Simulation summary

r2SCAN+D4 predicts that hcp Ar has an average electron effective mass of 0.56 m_0. As measured, Ar (solid, Fm-3m) has an electron mass of 0.45 m_e (from Wannier series of CH3I impurity, impurity exciton spectra).

WC predicts that LiCo2GaSe4 (space group I-42m) has an average electron effective mass of 1.31 m_0.

DFT (PBEsol) gives RbRhTe2 (space group R-3m) an average electron effective mass of 0.18 m_0.

r2SCAN meta-GGA gives KPF6 (space group R-3) ([0001]–[11-20] shear strain: +1.8%) an average electron effective mass of 0.61 m_0.